1. Y-Zn-Ga compound YZnGa3 in C2: r²SCAN interband ε2 (3 eV) 21, interband ε2 (5 eV) 7.6
2. Zr-Ag-In compound Zr4AgIn in Cmmm: r²SCAN interband ε2 (0.5 eV) 72, interband ε2 (0.75 eV) 51, interband ε2 (1 eV) 35, interband ε2 (1.25 eV) 30, interband ε2 (1.5 eV) 23, interband ε2 (2 eV) 20
3. Ag6Zn6Sn in Immm: r²SCAN interband ε2 (0.5 eV) 93, interband ε2 (0.75 eV) 86, interband ε2 (1 eV) 60, interband ε2 (1.25 eV) 49, interband ε2 (1.5 eV) 52, interband ε2 (2 eV) 28
4. half-Heusler HfIrBi in F-43m: r²SCAN interband ε2 (3 eV) 23, interband ε2 (5 eV) 18
5. BaMgAg2 in R3m: r²SCAN interband ε2 (0.5 eV) 55, interband ε2 (0.75 eV) 53, interband ε2 (1 eV) 28, interband ε2 (1.25 eV) 18, interband ε2 (1.5 eV) 14, interband ε2 (2 eV) 7.0
6. La7Ru2Ge2 in Imm2: r²SCAN interband ε2 (3 eV) 18, interband ε2 (5 eV) 6.5
7. BaYAu2Sb2 in P-3m1: r2SCAN+rVV10 interband ε2 (0.5 eV) 15, interband ε2 (0.75 eV) 7.5, interband ε2 (1 eV) 6.8, interband ε2 (1.25 eV) 8.0, interband ε2 (1.5 eV) 12, interband ε2 (2 eV) 24
8. Hf3Zr3TaN8 (hafnium zirconium tantalum nitride) in R-3m: r²SCAN interband ε2 (3 eV) 4.0, interband ε2 (5 eV) 3.1
9. Y2PdAu in P4/mmm: r²SCAN interband ε2 (3 eV) 4.9, interband ε2 (5 eV) 10
10. V-Mn-Co-Ga compound V2MnCo3Ga2 in Pn-3m: r²SCAN interband ε2 (3 eV) 23, interband ε2 (5 eV) 7.3
11. Ca-Mg-Pd compound CaMgPd in P-62m: r²SCAN interband ε2 (3 eV) 5.9, interband ε2 (5 eV) 2.5
12. Sr-Pt-Ga compound Sr2Pt2Ga in C2/c: r²SCAN interband ε2 (3 eV) 7.9, interband ε2 (5 eV) 6.2
13. VMo4Al in C2/m: r²SCAN interband ε2 (0.5 eV) 87, interband ε2 (0.75 eV) 57, interband ε2 (1 eV) 51, interband ε2 (1.25 eV) 45, interband ε2 (1.5 eV) 38, interband ε2 (2 eV) 32
14. La6BiP2Se3 in C2/m: r2SCAN+rVV10 interband ε2 (0.5 eV) 35, interband ε2 (0.75 eV) 7.6, interband ε2 (1 eV) 2.9, interband ε2 (1.25 eV) 1.5, interband ε2 (1.5 eV) 1.1, interband ε2 (2 eV) 2.8
15. SrCa6Sn3N2 in Cmmm: r²SCAN interband ε2 (3 eV) 11, interband ε2 (5 eV) 5.5
16. La-Ir-Au-Sn compound La2Ir4AuSn3 in P-4m2: r²SCAN interband ε2 (3 eV) 12, interband ε2 (5 eV) 8.5